When TaAuF6 (R-3, #148) is calculated with r²SCAN (remark: elastically unstable), the D_calc is 6.26 g/cm^3.
We ran r²SCAN on PuPb3Li2S6 (C2/m, #12) and found that its formation enthalpy is -1.1 eV/atom.
We ran r²SCAN+rVV10 on I4/mmm VNi3(112) on I4/mcm KN3(101) (remark: this method failed a lab check: work of separation) and found that its interfacial work of separation is 1.05 J/m2.
We ran r²SCAN on HfPbS3 (Pnma, #62) and found that its net magnetization is 0.0 Bohr magnetons per atom.
We ran r²SCAN on Rh3Co2 (Immm, #71) and found that its formation enthalpy is 0.0 eV/atom.
When the GaPO4(01−12)–CuZn(110) interface is calculated with r²SCAN+rVV10 (remark: this method failed a lab check: a work of adhesion's change between two substrates), the interfacial work of separation is 0.64 J/m2, the metal–substrate work of adhesion Wa (not exceeding 2σ_metal) is 0.64 J/m2 and the wetting angle is 127 degrees.
When Rb2Na4ZnSn2 (C2/m) is calculated with r²SCAN, the nearest-neighbour Zn–Sn distance is 2.57 Å, the nearest-neighbour Na–Zn distance is 3.19 Å and the nearest-neighbour Rb–Na distance is 3.48 Å.
We ran r²SCAN+U on Pa2FeGeO8 (Cmmm, #65) and found that its computed band gap is 2.5 eV.
We ran r²SCAN+rVV10 shifted to the HSE06 gap on KBr7 (Cmcm) and found that its computed absorption onset energy minus bandgap is 0.02 eV, its direct absorption onset at α = 10 μm⁻¹ is 2.76 eV, its absorption coefficient at 589 nm from direct transitions is 0.00 per μm and its ideal solar conversion efficiency of a 0.5 micron thick PV cell without phonon-assisted absorption is 17.1 %.
We ran r²SCAN+rVV10 on ScCaSb (I4/mmm, #139) and found that its optical reflectivity R at 450 nm is 40 %, its optical reflectivity R at 550 nm is 32 %, its optical reflectivity R at 633 nm is 26 % and its optical reflectivity R at 650 nm is 25 %.
When V_Sr migration in fluorite-type SrF2 (2- charge state) is calculated with RPA+ on HSE06's orbitals (remark: not checked against measurements), the migration barrier for a nearest-neighbor hop of 4.09 Å is 2.29 eV.
We ran r²SCAN+U shifted to the HSE06 gap on IrCrF6 (R-3, #148) and found that its direct absorption onset at α = 1 μm⁻¹ is 3.64 eV, its computed absorption onset energy minus bandgap is 0.14 eV, its direct absorption onset at α = 10 μm⁻¹ is 3.95 eV, its absorption coefficient at 589 nm from direct transitions is 0.00 per μm and its ideal solar conversion efficiency of a 0.5 micron thick PV cell without phonon-assisted absorption is 0.7 %.
When hexagonal Ti2AlC(0001)/α-Ti3AlC2(0001) is calculated with r²SCAN+rVV10, the interfacial work of separation is 4.70 J/m2, the shortest interatomic distance across the interface is 2.86 Å and the work function difference (Ti2AlC minus Ti3AlC2) is 0.443 eV.
We ran r²SCAN on Fe5La2Si4 (Fmmm, #69) and found that its formation enthalpy is -0.4 eV/atom.
We ran r²SCAN on a (0 1 0)-oriented surface of SnZnLa2O6 (P21/c, #14) and found that its surface energy is 1.2 J/m2.
We ran r²SCAN on RhNi2Ba (R-3m, #166) and found that its net magnetization is 0.0 Bohr magnetons per atom.